{"formula": "rhombohedral Ag1 Ga1 Sr1 Zn1", "sg": "R3m", "xc": "PET-OMat-S (machine-learned potential)", "unit cell volume (hexagonal axes) [Å³]": 294.0, "number of formula units Z": 3, "volume per atom [Å³]": 24.50}
{"formula": "B1 LiCl", "xc": "DFT (PBE)", "unit cell volume [Å³]": 136.6, "number of atoms in the cell": 8, "volume per atom [Å³]": 17.08}